DFT results

Compound & Space group & Functional & Result \\
\hline
4H-Ag & P63/mmc & r2SCAN & conventional cell volume (4 atoms) 69.38 Å³; volume per atom 17.35 Å³ \\
Lu₂CI₂ & Ibam & r²SCAN+rVV10 & cell volume 605.0 Å³; number of atoms in the cell 20; volume per atom 30.25 Å³ \\
GaAlO₃ & R3̄ & PBE+D3(BJ) & cell volume (hexagonal axes, 30 atoms) 278.5 Å³ \\
Li₂MgC₃ & P4̄n2 & r²SCAN+rVV10 & cell volume 129.2 Å³; number of atoms in the cell 12 \\
TaPt2Se4Te2 & C2/m & LDA & conventional cell volume 410.9 Å³; number of formula units Z 2; volume per atom 22.83 Å³ \\
α-sodium metavanadate & - & r²SCAN+rVV10 & conventional cell volume (40 atoms) 537.2 Å³ \\
Bi₂Fe₂Mo₂O₁₃ & P312 & r2SCAN & volume of the unit cell (Z = 1) 296.4 Å³ \\
B2 HfCo & Pm-3m & r2SCAN & unit cell volume (2 atoms) 31.60 Å³ \\